Computed values

formula  space group  system  method  mobility of electrons at 300 K by AMSET along the second-best axis [cm²/(V s)]  share of polar phonons in the pure crystal's scattering of electrons at 300 K [%]  rate at which polar phonons scatter electrons in the pure crystal at 300 K [per ps]  mobility with 10¹⁹ electrons per cm³ at 300 K by AMSET [cm²/(V s)]  conductivity with 10¹⁹ electrons per cm³ at 300 K by AMSET [S/cm]  peak power factor with electrons at 300 K by AMSET along the best axis [μW/(cm K²)]
KMgP  P4/nmm, No. 129  temperature: 300, carriers: electrons, doping: 19  r²SCAN  127  99  58.2  165  264  5.5